DFT results

[PBEsol] Ti2Rh (I4/mmm): ω_log = 24.1 meV, λ × mean-squared phonon energy = 120 meV²
[G₀W₀@r²SCAN] MnVO3 (P-1), start: r²SCAN: CBM exchange splitting ΔEex (G₀W₀/r²SCAN) = 0.00 eV, VBM spin splitting from G0W0 with an r2SCAN starting point = 0.00 eV
[r²SCAN+rVV10] defect chalcopyrite zinc gallium telluride: lowest Γ-point optical vibrational wavenumber = 61 cm-1, wavenumber of the highest vibrational mode at the Brillouin zone center with TO–LO splitting = 226 cm-1
[PBEsol] Li2BaMg2Si2 (R-3m): λ × mean-squared phonon energy = 90 meV², ω_log = 18.1 meV
[r²SCAN+rVV10] TlPb2YTe4 (P2/m): theoretical density = 7.50 g/cm³, cohesion energy = 3.67 eV/atom
[r²SCAN+rVV10] ZnGe2S3 (P3m1): theoretical density = 4.09 g/cm³, cohesion energy = 3.58 eV/atom
[r²SCAN+rVV10] Sb4Te3Se3 (R3m): cell volume per atom = 30 Å³ per atom
[PBE] LaPdSi3 (I4mm): formation energy = -0.7 eV/atom
[PBE0@PBE] GeBi2Te4, two-dimensional structure, +2% uniaxial strain along the shortest lattice vector, other dimensions fixed: calculated bandgap energy = 1.2 eV
[optB86b-vdW] Hg3HfTe2F6 (P-3m1): calculated bandgap energy = 2.4 eV
[r²SCAN+rVV10] ZrSnF6 (P2/c): theoretical density = 5.01 g/cm³, ΔE vs. competing phases = -6 meV/atom, cohesion energy = 5.32 eV/atom [measured: ZrSnF6 (phase not stated): density = 4.21 g/cm³ (298 K)]
[r²SCAN+U fit to orders] Ac2NiMnO6 (Fm-3m): magnon bandwidth from energy mapping = 265 meV, Curie-Weiss temperature from energy mapping = 461 K, spin-wave stiffness constant from a fit to the energies of magnetic configurations = 184 meV Å²